Calculated properties

iridium [P63/mmc]
functional: r2SCAN
phonon energy ħω below which 50% of the resistivity ρ(77 K) arises: 17 meV

Bi2 O2 Sr5 [P4/mmm]
functional: r2SCAN+rVV10
electron effective mass m*: 0.24 m_0

Ca2 Ir1 N1 Pt1 [P4/mmm]
functional: r2SCAN
maximum ρλ over the transport axes: 60.0 ×10⁻¹⁶ Ω m²

AuCuSb2O2Se2 [P-4m2]
functional: r2SCAN
crystal density: 8.381 g/cm3
mean nearest-neighbour distance: 2.473 Å
lattice parameter a: 3.814 Å
lattice constant c: 9.450 Å
average nearest-neighbor distance at the 4-coordinate Sb site: 2.263 Å